Computed values

Formula & Space group & Functional & Result \\
\hline
BaAgCuS2 & #67 & r2SCAN & electron Fröhlich coupling constant 1.97; polaronic binding energy of a conduction electron 47 meV; polaronic electron mass 0.91 m_0; Fröhlich α (holes) 2.03; E_b (hole polaron) 48 meV; polaron mass for holes 1.1 m_0 \\
CuAuGa2O4 & #187 & r2SCAN & electron Fröhlich coupling constant 0.611; polaronic binding energy of a conduction electron 42 meV; polaronic electron mass 0.52 m_0; Fröhlich α (holes) 1.12; E_b (hole polaron) 80 meV; polaron mass for holes 1.0 m_0 \\
Ba2SrAl2As4 & #12 & r²SCAN+rVV10 and r²SCAN & electron Fröhlich coupling constant 0.848; polaronic binding energy of a conduction electron 19 meV; polaronic electron mass 0.37 m_0; Fröhlich α (holes) 1.09; E_b (hole polaron) 25 meV; polaron mass for holes 0.74 m_0 \\
Bi2Al4O9 & Pbam & r2SCAN & electron Fröhlich coupling constant 2.05; polaronic binding energy of a conduction electron 139 meV; polaronic electron mass 0.90 m_0; Fröhlich α (holes) 4.00; E_b (hole polaron) 278 meV; average longitudinal optical (LO) phonon energy 66 meV \\
Cu2GaAlSe4 & I-42m & r2SCAN & electron Fröhlich coupling constant 0.181; polaronic binding energy of a conduction electron 6.1 meV; polaronic electron mass 0.12 m_0; Fröhlich α (holes) 0.410; E_b (hole polaron) 14 meV; polaron mass for holes 0.69 m_0 \\
BiCuO2 & #71 & r2SCAN & electron Fröhlich coupling constant 1.33; polaronic binding energy of a conduction electron 50 meV; polaronic electron mass 0.49 m_0; Fröhlich α (holes) 2.87; E_b (hole polaron) 108 meV; average longitudinal optical (LO) phonon energy 37 meV \\
half-Heusler TiRhSb & - & r2SCAN & electron Fröhlich coupling constant 0.314; polaronic binding energy of a conduction electron 11 meV; polaronic electron mass 0.70 m_0; Fröhlich α (holes) 0.385; E_b (hole polaron) 13 meV; polaron mass for holes 1.1 m_0 \\
LaGaSe2 & #6 & r²SCAN+rVV10 and r²SCAN & electron Fröhlich coupling constant 0.644; polaronic binding energy of a conduction electron 15 meV; polaronic electron mass 0.54 m_0; Fröhlich α (holes) 0.575; E_b (hole polaron) 14 meV; polaron mass for holes 0.43 m_0 \\
CaMg(TeO3)2 & C2/c & r2SCAN & electron Fröhlich coupling constant 5.30; polaronic binding energy of a conduction electron 263 meV; Fröhlich α (holes) 4.91; E_b (hole polaron) 245 meV; average longitudinal optical (LO) phonon energy 46 meV \\
3R beta-copper(I) thiocyanate & #160 & r2SCAN & electron Fröhlich coupling constant 1.20; polaronic binding energy of a conduction electron 22 meV; polaronic electron mass 1.5 m_0; Fröhlich α (holes) 0.903; E_b (hole polaron) 17 meV; polaron mass for holes 1.1 m_0 \\
La4YN5 & #79 & r2SCAN & electron Fröhlich coupling constant 1.05; polaronic binding energy of a conduction electron 54 meV; polaronic electron mass 0.35 m_0; average longitudinal optical (LO) phonon energy 52 meV \\
scheelite-type barium tungstate & - & r2SCAN & electron Fröhlich coupling constant 5.32; polaronic binding energy of a conduction electron 224 meV; Fröhlich α (holes) 7.81; average longitudinal optical (LO) phonon energy 39 meV \\
NaBaBO3 & C2/m & r2SCAN & electron Fröhlich coupling constant 3.13; polaronic binding energy of a conduction electron 160 meV; polaronic electron mass 1.2 m_0; Fröhlich α (holes) 9.42; average longitudinal optical (LO) phonon energy 48 meV \\
tetragonal rubidium hexabromotellurate & #87 & r²SCAN+rVV10 and r²SCAN & electron Fröhlich coupling constant 2.57; polaronic binding energy of a conduction electron 43 meV; polaronic electron mass 0.76 m_0; Fröhlich α (holes) 5.01; E_b (hole polaron) 87 meV; average longitudinal optical (LO) phonon energy 16 meV \\
SrLaSbTe & #160 & r²SCAN+rVV10 and r²SCAN & electron Fröhlich coupling constant 0.835; polaronic binding energy of a conduction electron 17 meV; polaronic electron mass 0.37 m_0; Fröhlich α (holes) 0.979; E_b (hole polaron) 20 meV; polaron mass for holes 0.62 m_0 \\
Ag2CdSnSe2S2 & #42 & r²SCAN+rVV10 and r²SCAN & electron Fröhlich coupling constant 0.230; polaronic binding energy of a conduction electron 5.7 meV; polaronic electron mass 0.080 m_0; Fröhlich α (holes) 0.565; E_b (hole polaron) 14 meV; average longitudinal optical (LO) phonon energy 25 meV \\
CsCa(NO2)3 & #146 & r2SCAN & electron Fröhlich coupling constant 9.37; Fröhlich α (holes) 10.8; average longitudinal optical (LO) phonon energy 30 meV \\
germanium(IV) sulfate (Ge(SO4)2) & #15 & r²SCAN+rVV10 and r²SCAN & electron Fröhlich coupling constant 2.21; polaronic binding energy of a conduction electron 173 meV; polaronic electron mass 1.6 m_0; average longitudinal optical (LO) phonon energy 76 meV \\
La3(TeO6)(BO3) & P63 & r2SCAN & electron Fröhlich coupling constant 3.31; polaronic binding energy of a conduction electron 207 meV; polaronic electron mass 2.6 m_0; average longitudinal optical (LO) phonon energy 60 meV \\
SrVO3Cl & #62 & r2SCAN & electron Fröhlich coupling constant 5.64; Fröhlich α (holes) 6.09; average longitudinal optical (LO) phonon energy 51 meV \\
tungsten dinitride (WN2) & #181 & r2SCAN & electron Fröhlich coupling constant 0.370; polaronic binding energy of a conduction electron 49 meV; polaronic electron mass 0.33 m_0; Fröhlich α (holes) 0.734; E_b (hole polaron) 98 meV \\
silicon oxide phosphate (Si5O(PO4)6) & #148 & r2SCAN & electron Fröhlich coupling constant 1.91; polaronic binding energy of a conduction electron 207 meV; polaronic electron mass 0.79 m_0; Fröhlich α (holes) 6.01; average longitudinal optical (LO) phonon energy 106 meV \\
NaAlH4 & I41/a & r2SCAN & electron Fröhlich coupling constant 2.24; polaronic binding energy of a conduction electron 186 meV; polaronic electron mass 0.91 m_0; Fröhlich α (holes) 5.53; average longitudinal optical (LO) phonon energy 80 meV \\
strontium zirconium selenide (SrZrSe3) & #62 & r²SCAN+rVV10 and r²SCAN & electron Fröhlich coupling constant 1.48; polaronic binding energy of a conduction electron 38 meV; polaronic electron mass 0.77 m_0; Fröhlich α (holes) 1.22; E_b (hole polaron) 31 meV; polaron mass for holes 0.51 m_0 \\